We ran DFT-HSE06 on MgZrIrTl intermetallic (F-43m) and found that its unit-cell volume (16 atoms) is 290.0 Å³.

We ran PET-OMat-S (machine-learned potential) on ZnHfN2 (zinc hafnium nitride) (P3m1) and found that its unit-cell volume is 49.05 Å³ and its number of formula units Z is 1.

When AgScGeO4 (I-4) is calculated with DFT-r2SCAN, the unit-cell volume (14 atoms) is 228.0 Å³.

We ran DFT-PBEsol on Ag2H (silver hydride) (P-3m1) and found that its unit-cell volume is 36.10 Å³ and its number of formula units Z is 1.

We ran PET-OMat-S (machine-learned potential) on L12 Fe3Ge and found that its unit-cell volume (4 atoms) is 47.97 Å³ and its volume per atom is 11.99 Å³.

When La2Cu2GeSi (P4mm) is calculated with DFT-r2SCAN, the unit-cell volume (6 atoms) is 129.0 Å³ and the volume per atom is 21.50 Å³.

We ran DFT-r2SCAN on NaAgC2N2 (R-3m) and found that its unit-cell volume (hexagonal axes, 18 atoms) is 309.9 Å³.

We ran DFT-r2SCAN on Hg4Sn2S5Te (P3m1) and found that its unit-cell volume (12 atoms) is 277.4 Å³ and its volume per atom is 23.11 Å³.

When B2 SbIn is calculated with DFT-PBE, the unit-cell volume (2 atoms) is 55.10 Å³.

When ScTi9N9 (scandium titanium nitride) (P-1) is calculated with DFT-PBEsol, the unit-cell volume is 188.7 Å³, the number of atoms in the cell is 19 and the volume per atom is 9.930 Å³.

When Zr5Sn3N (zirconium tin nitride) (P63/mcm) is calculated with DFT-PBE, the unit-cell volume is 360.4 Å³, the number of atoms in the cell is 18 and the volume per atom is 20.02 Å³.

When SnV2O5 (C2/c) is calculated with r2SCAN+U, the unit-cell volume (Z = 4) is 347.2 Å³.

When GeSi3O8 (C2/m) is calculated with DFT-r2SCAN, the unit-cell volume is 196.0 Å³ and the number of formula units Z is 2.

We ran MS2 on K2Te (potassium telluride) (Fm-3m) and found that its unit-cell volume is 543.2 Å³, its number of formula units Z is 4 and its volume per atom is 45.27 Å³.

When Ni4Ru3Al intermetallic (Pmmm) is calculated with PET-OMAD-S (machine-learned potential), the unit-cell volume is 95.11 Å³ and the number of formula units Z is 1.

We ran DFT-PBE on KCrOF2 (Pmma) and found that its unit-cell volume (Z = 2) is 127.0 Å³ and its volume per atom is 12.70 Å³.